Calculated properties

CaAlC2 in P-31m by r2SCAN+rVV10 => mass per unit volume 2.89 g cm⁻³, decomposition energy ΔEd (compound minus competing phases) 236 meV/atom, cohesive energy 5.43 eV/atom, total density of states (TDOS) at EF 0.29 per eV per atom
SnHgCu2SeS2Te in #8 by r²SCAN => mass per unit volume 6.135 g cm⁻³, mean nearest-neighbour (NN) spacing 2.424 Å, length of lattice vector a 8.236 Å, b-axis lattice constant 8.219 Å, c 7.025 Å, β angle of the conventional unit cell 125.3 deg
Mn4BBi2 in #140 by r²SCAN => mass per unit volume 8.80 g cm⁻³, decomposition energy ΔEd (compound minus competing phases) 158 meV/atom, cohesive energy 3.38 eV/atom, total density of states (TDOS) at EF 0.55 per eV per atom
platinum diselenide in #205 by PBEsol => mass per unit volume 10.13 g cm⁻³, mean nearest-neighbour (NN) spacing 2.532 Å, length of lattice vector a 6.140 Å, average distance from Pt to its 6 nearest neighbors 2.532 Å; vs experiment: PtSe2 (P-3m1): density = 9.53 g/cm³